Simulation summary

Y₂CoSi (Amm2) by r2SCAN -> ΔHf -0.5 eV atom⁻¹
Cr4Sb2O9 (C2/c) by r2SCAN+U -> volume 12 Å^3/atom